DFT results

At the HSE06 level, the (100) surface of Cs2HgSnTe4 in I-42m (9.0 Å film) shows a calculated smallest valence-to-conduction band gap at the same k-point of 2.066 eV.